SrV3O9 (C2221) | r2SCAN+U | cell volume 883.0 Å³ | number of atoms in the cell 52
Ga1 La1 O4 Sr1 (I4mm) | PET-OMat-S+D3(BJ) (machine-learned potential) | unit cell volume (Z = 2) 187.5 Å³
eta-Ta2N3 (Pnma) | r²SCAN | unit cell volume (20 atoms) 199.0 Å³
SnO2 (I-42d) | PBEsol | unit cell volume 263.7 Å³ | number of formula units Z 4
C2 Ti1 W2 (Immm) | LDA | cell volume V (10 atoms) 113.8 Å³
KMo2S4 (C2/m) | r²SCAN | unit cell volume 296.8 Å³ | number of formula units Z 2 | volume per atom 21.20 Å³
Ag1 As2 In3 Te2 (P-4m2) | r²SCAN | unit cell volume (Z = 1) 249.5 Å³
Ge1 Si1 (P6<sub>3</sub>/mmc) | PBE | unit cell volume 73.46 Å³ | number of formula units Z 2
Be1 Mo2 (I4/mcm) | r²SCAN | volume of the conventional unit cell (Z = 4) 155.6 Å³ | volume per atom 12.97 Å³
Y5ScO9 (Cm) | r²SCAN | cell volume 399.6 Å³ | number of atoms in the cell 30
Mg2In2Te2Se3 (C2) | HSE06+D3 | unit cell volume (Z = 2) 523.6 Å³ | volume per atom 29.09 Å³
Cs2 F6 In1 Li1 (Fm-3m) | HSE06 | unit cell volume 673.2 Å³ | number of formula units Z 4